Formula & Space group & Case & Method & Remark & Atomic volume [A^3/atom] \\
\hline
Br4CsMo & P2/m, no. 10 & - & r²SCAN & - & 36 \\
Rb$_{2}$PdCl$_{2}$F$_{4}$ & I4/mmm, tetragonal & - & r²SCAN & - & 20 \\
Co$_{7}$Ni$_{5}$ & Pmm2, orthorhombic & ε_[001] = +1%, uniaxial & HISS & doubtful & 12 \\
Mg$_{4}$Zn$_{3}$O$_{7}$ & R-3m, rhombohedral & - & MACE-MPA-0 (machine-learned potential) & - & 10 \\